Simulation summary

| Crystal | Symmetry | Case | Method | Remark | Result |
|---|---|---|---|---|---|
| SbI₃Br₂Cl₆ | P-1 | pressurized to 1.5 GPa | rVV10 | without LO-TO splitting | highest Γ-point phonon frequency 330 cm-1 |
| Cs₂TlMoF₆ | Fm-3m | - | r²SCAN+U | has imaginary modes | most negative phonon frequency -44 cm-1; highest lattice vibrational frequency 523 cm-1 |
| Ni5Ir | Cm | - | r²SCAN | - | number of electrons in occupied 3d states per Ni atom 8.8; band center ε_3d − EF of occupied Ni states -2.28 eV; number of electrons in occupied 5d states per Ir atom 8.0; band center ε_5d − EF of occupied Ir states -3.91 eV |
| YInSe3 | R3m | at 600 K | r²SCAN+rVV10 | - | third- to second-order force ratio F3/F2 in percent at classical thermal displacements 28; four-phonon percentage of the total scattering rate of heat-carrying phonons 19; percentage of lattice thermal conductivity from wave-like tunnelling 3 |